Calculated properties

## Ir$_{12}$FeCr$_{3}$ (P4/mmm, no. 123)
r²SCAN results
Bader partial charge averaged over Cr sites: 1.15 e
Bader partial charge averaged over Fe sites: 0.90 e
Bader partial charge averaged over Ir sites: -0.36 e

## Cr$_{2}$Mo$_{2}$Ti (Cmcm, no. 63)
r²SCAN results
Bader partial charge averaged over Ti sites: 1.14 e
Bader partial charge averaged over Mo sites: -0.43 e
Bader partial charge averaged over Cr sites: -0.14 e